First-principles data

Formula	Method	Remark	Result
melt-quenched amorphous Si₀.₃₄Te₀.₃Ga₀.₂Se₀.₁₆	r2SCAN+rVV10	a learned potential made the glass	mean Born effective charge of gallium 2.04 e; mean Born effective charge of selenium -1.74 e; mean Born effective charge of silicon 0.77 e; mean Born effective charge of tellurium -1.34 e
amorphous Si24Se50Te26	r2SCAN+rVV10	a learned potential made the glass	mean Born effective charge of selenium -1.19 e; mean Born effective charge of silicon 2.31 e; mean Born effective charge of tellurium 0.18 e
melt-quenched amorphous silicon magnesium oxynitride (Mg/(Si+Mg) = 0.37, N/(N+O) = 0.3)	r2SCAN+rVV10	a learned potential made the glass	mean Born effective charge of magnesium 2.07 e; mean Born effective charge of nitrogen -2.15 e; mean Born effective charge of oxygen -1.82 e; mean Born effective charge of silicon 3.08 e
melt-quenched amorphous Si₀.₆₂B₀.₃₈O₁.₈₁	r2SCAN+rVV10	a learned potential made the glass	mean Born effective charge of boron 2.25 e; mean Born effective charge of oxygen -1.57 e; mean Born effective charge of silicon 3.21 e
melt-quenched amorphous Si₀.₅K₀.₂₉Na₀.₂₁O₁.₂₅	r2SCAN+rVV10	a learned potential made the glass	mean Born effective charge of potassium 1.15 e; mean Born effective charge of sodium 1.03 e; mean Born effective charge of oxygen -1.60 e; mean Born effective charge of silicon 2.90 e
melt-quenched amorphous In₀.₅Ga₀.₃₁W₀.₁₉O₁.₇₈	r2SCAN+rVV10	a learned potential made the glass	mean Born effective charge of gallium 3.01 e; mean Born effective charge of indium 3.42 e; mean Born effective charge of oxygen -2.07 e; mean Born effective charge of tungsten 5.51 e
melt-quenched amorphous Ti₀.₈₃Al₀.₁₇O₁.₉₂	r2SCAN+rVV10	a learned potential made the glass	mean Born effective charge of aluminum 3.35 e; mean Born effective charge of oxygen -2.55 e; mean Born effective charge of titanium 5.18 e
amorphous Zr76Hf12Ti12 oxide	r2SCAN+rVV10	a learned potential made the glass	mean Born effective charge of hafnium 5.10 e; mean Born effective charge of oxygen -2.59 e; mean Born effective charge of titanium 4.78 e; mean Born effective charge of zirconium 5.26 e
amorphous La41Si40Zr19 oxide	r2SCAN+rVV10	a learned potential made the glass	mean Born effective charge of lanthanum 4.11 e; mean Born effective charge of oxygen -2.18 e; mean Born effective charge of silicon 3.27 e; mean Born effective charge of zirconium 4.79 e
melt-quenched amorphous Ca₀.₅Si₀.₅O₁.₅	r2SCAN+rVV10	a learned potential made the glass	mean Born effective charge of calcium 2.35 e; mean Born effective charge of oxygen -1.79 e; mean Born effective charge of silicon 3.01 e
melt-quenched amorphous Se₀.₆₁Ge₀.₂₅As₀.₁₄	r2SCAN+rVV10	a learned potential made the glass	mean Born effective charge of arsenic 1.41 e; mean Born effective charge of germanium 2.35 e; mean Born effective charge of selenium -1.29 e
melt-quenched amorphous silicon-carbon-nitrogen-hydrogen (38 at.% Si, 21 at.% C, 12 at.% N and 29 at.% H, ρ = 2.510 g/cm³)	r2SCAN+rVV10	a learned potential made the glass	mean Born effective charge of carbon -2.45 e; mean Born effective charge of hydrogen -0.46 e; mean Born effective charge of nitrogen -2.77 e; mean Born effective charge of silicon 2.56 e
amorphous Sn50Ge30Zn20 oxide	r2SCAN+rVV10	a learned potential made the glass	mean Born effective charge of germanium 3.58 e; mean Born effective charge of oxygen -1.98 e; mean Born effective charge of tin 4.05 e; mean Born effective charge of zinc 2.27 e
melt-quenched amorphous hafnium zirconium oxide (Zr/(Hf+Zr) = 0.05)	r2SCAN+rVV10	a learned potential made the glass	mean Born effective charge of hafnium 5.00 e; mean Born effective charge of oxygen -2.50 e; mean Born effective charge of zirconium 5.08 e
melt-quenched amorphous O-Al-Hf (25 at.% Al and 12.5 at.% Hf, balance O)	r2SCAN+rVV10	a learned potential made the glass	mean Born effective charge of aluminum 2.91 e; mean Born effective charge of hafnium 4.62 e; mean Born effective charge of oxygen -2.08 e
melt-quenched amorphous Ti₀.₇₁Al₀.₂₉O₁.₈₆	r2SCAN+rVV10	a learned potential made the glass	mean Born effective charge of aluminum 3.29 e; mean Born effective charge of oxygen -2.40 e; mean Born effective charge of titanium 4.93 e